* SnSi5C6 in Pmm2, orthorhombic: DFT-LDA K0 213 GPa
* Ba3Fe2TiO8 in Ama2, orthorhombic: r²SCAN+U K0 109 GPa
* Zr2TiS3H3Cl3 in Cm, monoclinic: HSE06+D3(BJ) K0 56 GPa
* V10InGa in C2/m, monoclinic: MACE-MPA-0 (machine-learned potential) K0 143 GPa
* Ba(N3)2 (barium diazide) in P21/m, monoclinic: r2SCAN meta-GGA K0 39 GPa; vs measured: bulk modulus 42 GPa
* LiHfPtAl in F-43m, cubic: MACE-MPA-0 (machine-learned potential) K0 164 GPa
* Hf2SnS4Se2 in Cm, monoclinic: PET-MAD-S 1.6+D3(BJ) (machine-learned potential) K0 32 GPa
* SrMgAu5 in I-4m2, tetragonal: r2SCAN meta-GGA K0 94 GPa
* Rb2P3 in Fmmm: r²SCAN+rVV10 K0 20 GPa
* Cu2HgSnTe2S2 in P1, triclinic: r²SCAN+rVV10 K0 61 GPa
* In4NSb3 in I-42m, tetragonal: r2SCAN meta-GGA K0 57 GPa
* SrRh4P3 in P4/mmm, tetragonal: PET-MAD-S 1.6 (machine-learned potential) K0 111 GPa
* Co8Sn in I4/mmm, tetragonal: r2SCAN meta-GGA K0 181 GPa
* C18H20O8P2Pb in C2: r²SCAN+rVV10 K0 21 GPa
* SrCa(O2)2 in C2/m, monoclinic: r2SCAN meta-GGA K0 92 GPa
* TiV2WO10 in P21, monoclinic: r²SCAN+U K0 41 GPa